DFT results

## NaPbLaBr6 (space group P3)
AM05 results
unit cell volume (9 atoms): 260.4 Å³

## WCSe (space group Pmn2_1, No. 31)
PBE+D3(BJ) results
unit cell volume (Z = 2): 90.79 Å³

## TaNb2Mo5 (space group I4/mmm, No. 139)
r2SCAN+SOC results
unit cell volume: 262.5 Å³
number of atoms in the cell: 16

## MgIr2CoC (space group P4/mmm)
BLYP results
remark: doubtful
unit cell volume (Z = 1): 66.84 Å³
volume per atom: 13.37 Å³

## Ge3N4 (space group I-43d, No. 220)
DFT (LDA) results
unit cell volume: 312.3 Å³
number of atoms in the cell: 28
volume per atom: 11.15 Å³

## CoPtGa2Te6 (space group P-3m1, No. 164)
r2SCAN+rVV10 results
unit cell volume: 528.4 Å³
number of formula units Z: 2

## Mn5S6 (space group P-31c)
SevenNet-l3i5 (machine-learned potential) results
remark: not the ground state
unit cell volume (Z = 2): 380.8 Å³

## RbAu3Te2 (space group P-3m1)
PET-OMat-S (machine-learned potential) results
unit cell volume: 222.1 Å³
number of formula units Z: 1

## Cs2Zn3N2S (space group C2, No. 5)
DFT (r2SCAN) results
unit cell volume (16 atoms): 373.4 Å³

## LuTlSe2 (space group R-3m, No. 166)
PET-OMAD-S (machine-learned potential) results
unit cell volume (hexagonal axes, Z = 3): 321.0 Å³

## Bi3Sb (space group Pm, No. 6)
DFT (LDA) results
unit cell volume: 132.3 Å³
number of formula units Z: 1
volume per atom: 33.07 Å³

## KScRu2O6 (space group P4/mmm)
MACE-MPA-0 (machine-learned potential) results
unit cell volume (Z = 1): 121.0 Å³